Calculated properties

CeCoGeH in P4/nmm | r²SCAN | mean Bader charge (Ce): 1.60 e | mean Bader charge (Co): -0.22 e | mean Bader charge (Ge): -0.71 e | mean Bader charge (H): -0.67 e
LiAcPd2Ge2 in P-3m1 | r²SCAN | mean Bader charge (Li): 0.86 e | mean Bader charge (Ac): 1.69 e | mean Bader charge (Pd): -0.82 e | mean Bader charge (Ge): -0.45 e
Ag2BiAuCl6 in P1 | r²SCAN+rVV10 | mean Bader charge (Ag): 0.60 e | mean Bader charge (Bi): 1.74 e | mean Bader charge (Au): 0.36 e | mean Bader charge (Cl): -0.55 e
LiTl(IO3)4 in P-1 | r²SCAN+rVV10 | mean Bader charge (Li): 0.92 e | mean Bader charge (Tl): 1.76 e | mean Bader charge (I): 2.72 e | mean Bader charge (O): -1.13 e
Y2Ni4InGa3 in P-4m2 | r²SCAN | mean Bader charge (Y): 1.76 e | mean Bader charge (Ni): -0.71 e | mean Bader charge (In): 0.00 e | mean Bader charge (Ga): -0.23 e
Sr6GaSi2 in Immm | r²SCAN | mean Bader charge (Sr): 1.16 e | mean Bader charge (Ga): -2.28 e | mean Bader charge (Si): -2.02 e
BaRhAl6 in P4/mmm | r²SCAN | mean Bader charge (Ba): 1.07 e | mean Bader charge (Rh): -3.66 e | mean Bader charge (Al): 0.43 e
La4Bi2SbN2 in C2/m | r²SCAN+rVV10 | mean Bader charge (La): 1.66 e | mean Bader charge (Bi): -1.15 e | mean Bader charge (Sb): -0.98 e | mean Bader charge (N): -1.68 e
ordered Ba0.05Sr0.2Ca0.75 in P4/mmm | r²SCAN | mean Bader charge (Ba): 0.62 e | mean Bader charge (Sr): 0.85 e | mean Bader charge (Ca): -0.27 e
Sr2Pd4InSi3 in P-4m2 | r²SCAN | mean Bader charge (Sr): 1.40 e | mean Bader charge (Pd): -0.89 e | mean Bader charge (In): 0.39 e | mean Bader charge (Si): 0.12 e
Sc4PtAg2In in R-3m | r²SCAN | mean Bader charge (Sc): 1.55 e | mean Bader charge (Pt): -2.47 e | mean Bader charge (Ag): -1.28 e | mean Bader charge (In): -1.17 e
La3Pt2Ga9 in Immm | r²SCAN | mean Bader charge (La): 1.44 e | mean Bader charge (Pt): -1.32 e | mean Bader charge (Ga): -0.18 e
NiAuAs4 in P2_1/c | r²SCAN | mean Bader charge (Ni): 0.13 e | mean Bader charge (Au): -0.28 e | mean Bader charge (As): 0.04 e
NaLiTeSe3 in P2_1/m | r²SCAN+rVV10 | mean Bader charge (Na): 0.85 e | mean Bader charge (Li): 0.88 e | mean Bader charge (Te): 0.94 e | mean Bader charge (Se): -0.89 e
Ca2YNbO6 in C2/m | r²SCAN | mean Bader charge (Ca): 1.61 e | mean Bader charge (Y): 2.21 e | mean Bader charge (Nb): 2.88 e | mean Bader charge (O): -1.38 e
Y2Ti4In3C3 in C2/c | r²SCAN | mean Bader charge (Y): 1.69 e | mean Bader charge (Ti): 1.47 e | mean Bader charge (In): -0.97 e | mean Bader charge (C): -2.12 e
YMnInS3 in Cmcm | r²SCAN | mean Bader charge (Y): 2.01 e | mean Bader charge (Mn): 1.11 e | mean Bader charge (In): 0.72 e | mean Bader charge (S): -1.28 e
C18H17F3N2 in P-1 | r²SCAN+rVV10 | mean Bader charge (C): 0.14 e | mean Bader charge (H): 0.06 e | mean Bader charge (N): -0.73 e | mean Bader charge (F): -0.68 e
C18H20N2Se2 in P-1 | r²SCAN+rVV10 | mean Bader charge (C): 0.05 e | mean Bader charge (H): 0.04 e | mean Bader charge (N): -1.26 e | mean Bader charge (Se): 0.34 e
AgAuTeS3 in P21/m | r²SCAN | mean Bader charge (Ag): 0.36 e | mean Bader charge (Au): 0.42 e | mean Bader charge (Te): 0.69 e | mean Bader charge (S): -0.49 e
tungsten diselenide in C2/m | r²SCAN+rVV10 | mean Bader charge (W): 1.14 e | mean Bader charge (Se): -0.57 e
La2Rh12Sb7 in P-3 | r²SCAN | mean Bader charge (La): 1.60 e | mean Bader charge (Rh): -0.48 e | mean Bader charge (Sb): 0.37 e
Pu3PtIn3Ge2 in P-62m | r²SCAN | mean Bader charge (Pu): 1.23 e | mean Bader charge (Pt): -1.54 e | mean Bader charge (In): 0.13 e | mean Bader charge (Ge): -1.26 e
La2Y3Co2 in C2/m | r²SCAN | mean Bader charge (La): 0.30 e | mean Bader charge (Y): 1.13 e | mean Bader charge (Co): -1.99 e